First-principles data

Sc₂Co₅GeB₂ (P4/mbm); r²SCAN; nearest-neighbour bond length d(Co–B): 2.06 angstrom; nearest-neighbour bond length d(Co–Ge): 2.48 angstrom; nearest-neighbour bond length d(Sc–B): 2.50 angstrom
La₃CuAu (Cmcm); r²SCAN; nearest-neighbour bond length d(La–Cu): 3.13 angstrom; nearest-neighbour bond length d(La–Au): 3.18 angstrom
SrCo2In9 (P6/mmm); r²SCAN; nearest-neighbour bond length d(Co–In): 2.51 angstrom; nearest-neighbour bond length d(Sr–In): 3.79 angstrom
SnP2O6 (C2221); r²SCAN; nearest-neighbour bond length d(P–O): 1.48 angstrom; nearest-neighbour bond length d(Sn–O): 2.15 angstrom
ordered IrGa₀.₂Al₀.₈ (P4/mmm); r²SCAN; nearest-neighbour bond length d(Ir–Al): 2.59 angstrom; nearest-neighbour bond length d(Ir–Ga): 2.61 angstrom
La2AuS4 (P21/c); r²SCAN; nearest-neighbour S–S distance: 2.09 angstrom; nearest-neighbour bond length d(Au–S): 2.35 angstrom; nearest-neighbour bond length d(La–S): 2.86 angstrom
NaLi2PuCl6 (R3); r²SCAN; nearest-neighbour bond length d(Li–Cl): 2.50 angstrom; nearest-neighbour bond length d(Pu–Cl): 2.73 angstrom; nearest-neighbour bond length d(Na–Cl): 2.76 angstrom
Ba₂BiSbSe₅ (Cmc2₁); r²SCAN+rVV10; nearest-neighbour bond length d(Sb–Se): 2.70 angstrom; nearest-neighbour bond length d(Bi–Se): 2.83 angstrom; nearest-neighbour bond length d(Ba–Se): 3.22 angstrom
C₁₃H₁₁NO (P-1); r²SCAN+rVV10; nearest-neighbour bond length d(H–N): 1.02 angstrom; nearest-neighbour bond length d(C–H): 1.08 angstrom; nearest-neighbour bond length d(C–O): 1.23 angstrom; nearest-neighbour C–C distance: 1.39 angstrom
ScMgAgGa (F-43m); r²SCAN; nearest-neighbour bond length d(Mg–Ag): 2.88 angstrom; nearest-neighbour bond length d(Sc–Ag): 2.88 angstrom; nearest-neighbour bond length d(Sc–Ga): 2.88 angstrom
Y₃PdPt₂ (Cmmm); r²SCAN; nearest-neighbour bond length d(Y–Pt): 2.99 angstrom; nearest-neighbour bond length d(Y–Pd): 3.02 angstrom
NaBa2IO6 (Fm-3m); r²SCAN; nearest-neighbour bond length d(I–O): 1.88 angstrom; nearest-neighbour bond length d(Na–O): 2.29 angstrom; nearest-neighbour bond length d(Ba–O): 2.96 angstrom
CoCl₂ (I-43m); r²SCAN+U+rVV10; nearest-neighbour bond length d(Co–Cl): 2.28 angstrom
MgV₂Ir₃Sb₃ (Cc); r²SCAN; nearest-neighbour bond length d(V–Ir): 2.50 angstrom; nearest-neighbour bond length d(Ir–Sb): 2.58 angstrom; nearest-neighbour bond length d(Mg–Ir): 2.74 angstrom
AgNbTe₂ (Cm); r²SCAN+rVV10; nearest-neighbour bond length d(Ag–Te): 2.70 angstrom; nearest-neighbour bond length d(Nb–Te): 2.75 angstrom
K₂HfWO₆ (Fm-3m); r²SCAN; nearest-neighbour bond length d(W–O): 1.93 angstrom; nearest-neighbour bond length d(Hf–O): 2.09 angstrom; nearest-neighbour bond length d(K–O): 2.84 angstrom
Ac2AsH3 (C2/m); r²SCAN; nearest-neighbour H–H distance: 2.29 angstrom; nearest-neighbour bond length d(Ac–H): 2.40 angstrom; nearest-neighbour bond length d(Ac–As): 3.20 angstrom
C10H18CaCl2F2N2O4 (P21); r²SCAN+rVV10; nearest-neighbour bond length d(O–H): 0.97 angstrom; nearest-neighbour bond length d(N–H): 1.02 angstrom; nearest-neighbour bond length d(C–H): 1.08 angstrom; nearest-neighbour bond length d(C–O): 1.24 angstrom; nearest-neighbour C–C distance: 1.32 angstrom; nearest-neighbour bond length d(C–F): 1.32 angstrom
C₄H₅CdN₂O₄P (P2₁/c); r²SCAN+rVV10; nearest-neighbour bond length d(O–H): 0.99 angstrom; nearest-neighbour bond length d(C–H): 1.08 angstrom; nearest-neighbour bond length d(C–N): 1.33 angstrom; nearest-neighbour bond length d(P–O): 1.52 angstrom; nearest-neighbour bond length d(Cd–O): 2.23 angstrom
CaLaIn₆ (P4/mmm); r²SCAN; nearest-neighbour bond length d(Ca–In): 3.30 angstrom; nearest-neighbour In–In distance: 3.30 angstrom; nearest-neighbour bond length d(La–In): 3.35 angstrom
Na2ErBiS4 (P2/m); r²SCAN; nearest-neighbour bond length d(Er–S): 2.73 angstrom; nearest-neighbour bond length d(Bi–S): 2.81 angstrom; nearest-neighbour bond length d(Na–S): 2.88 angstrom
Y2Ni3AgSn4 (P-4m2); r²SCAN; nearest-neighbour bond length d(Ni–Sn): 2.45 angstrom; nearest-neighbour bond length d(Ag–Sn): 2.65 angstrom; nearest-neighbour bond length d(Y–Sn): 3.29 angstrom
Zr4PtAl (I422); r²SCAN; nearest-neighbour bond length d(Pt–Al): 2.66 angstrom; nearest-neighbour bond length d(Zr–Pt): 2.89 angstrom
Y₂RuIr₃P₄ (P-4m2); r²SCAN; nearest-neighbour bond length d(Ir–P): 2.33 angstrom; nearest-neighbour bond length d(Ru–P): 2.41 angstrom; nearest-neighbour bond length d(Y–P): 3.05 angstrom
BaAsN (P-6m2); r²SCAN+rVV10; nearest-neighbour N–N distance: 1.14 angstrom; nearest-neighbour As–As distance: 2.49 angstrom; nearest-neighbour bond length d(Ba–N): 2.70 angstrom
KV5S8 (Cm); r²SCAN; nearest-neighbour bond length d(V–S): 2.29 angstrom; nearest-neighbour bond length d(K–S): 3.25 angstrom
Rb₂CoS₂ (Ibam); r²SCAN+rVV10; nearest-neighbour bond length d(Co–S): 2.32 angstrom; nearest-neighbour bond length d(Rb–S): 3.34 angstrom
Ti₂Nb₆Rh (C2/m); r²SCAN; nearest-neighbour bond length d(Ti–Rh): 2.63 angstrom; nearest-neighbour Nb–Nb distance: 2.69 angstrom
Li2EuSiO4 (I-42m); r²SCAN; nearest-neighbour bond length d(Si–O): 1.64 angstrom; nearest-neighbour bond length d(Li–O): 2.01 angstrom; nearest-neighbour bond length d(Eu–O): 2.49 angstrom
Rb₂TiO₃ (Cmce); r²SCAN; nearest-neighbour bond length d(Ti–O): 1.77 angstrom; nearest-neighbour bond length d(Rb–O): 2.85 angstrom
CaB2O(OH)6·2H2O (P-1); r²SCAN+rVV10; nearest-neighbour bond length d(H–O): 0.97 angstrom; nearest-neighbour bond length d(B–O): 1.44 angstrom; nearest-neighbour bond length d(Ca–O): 2.34 angstrom
KUBr₆ (Cc); r²SCAN+rVV10; nearest-neighbour bond length d(U–Br): 2.67 angstrom; nearest-neighbour bond length d(K–Br): 3.26 angstrom